First-principles data

Crystal  Symmetry  Theory  Remark  Extinction coefficient at 589 nm
Ni2PdPt2Co3  Pmmm, no. 47  DFT (PBEsol)  doubtful: two programs disagree under PBEsol  4.840